Calculated properties

Calculations on monoclinic BiSb$_7$S$_{12}$ in Pm with PET-OMAD-S+D3(BJ) (machine-learned potential) yield a volume of the conventional unit cell of 438.3 Å³ and a number of formula units Z of 1.
With DFT (LDA), we obtain for Ba4Pb2Bi5 in P2/m a volume of the conventional unit cell of 402.3 Å³ and a number of atoms in the cell of 11.
With r²SCAN+D3(BJ), we obtain for tetragonal Zr$_4$Ti$_4$SiGe$_3$ in I4mm a volume of the conventional unit cell of 424.8 Å³ and a number of formula units Z of 2.
Calculations on tetragonal PbGeO$_2$ in P4/nmm with rev-vdW-DF2 yield a volume of the conventional unit cell (Z = 2) of 141.0 Å³ and a volume per atom of 17.62 Å³.
With DFT (r2SCAN), we obtain for hexagonal chromium disilicide in P6$_4$22 a volume of the conventional unit cell (9 atoms) of 104.8 Å³.
With PET-OMAD-S+D3(BJ) (machine-learned potential), we obtain for monoclinic ordered Bi$_4$Te$_{2.5}$Se$_{0.5}$ in P2/m a volume of the conventional unit cell (14 atoms) of 435.7 Å³.
With r²SCAN-L, we obtain for cubic Sc-Ag-In compound ScAgIn$_2$ in Fm$\bar{3}$m a volume of the conventional unit cell (Z = 4) of 344.2 Å³.
Calculations on RbOH in Pnma with DFT (r2SCAN) yield a volume of the conventional unit cell (Z = 4) of 188.4 Å³.
Calculations on hexagonal Tm-Re compound TmRe$_2$ in P6$_3$/mmc with DFT (r2SCAN) yield a volume of the conventional unit cell (12 atoms) of 217.2 Å³.
With DFT (r2SCAN), we obtain for rhombohedral zirconium aluminum germanide (Zr$_5$Al$_2$Ge$_3$) in R$\bar{3}$m a volume of the conventional unit cell (hexagonal axes) of 642.6 Å³, a number of atoms in the cell of 30 and a volume per atom of 21.42 Å³.
Calculations on rhombohedral lithium indium diselenide in R$\bar{3}$m with hybrid DFT (HSE06) yield a volume of the conventional unit cell (hexagonal axes) of 258.1 Å³, a number of atoms in the cell of 12 and a volume per atom of 21.51 Å³.
With DFT-PBEsol, we obtain for triclinic AgAlClBr$_3$ in P1 a volume of the conventional unit cell (Z = 1) of 185.0 Å³.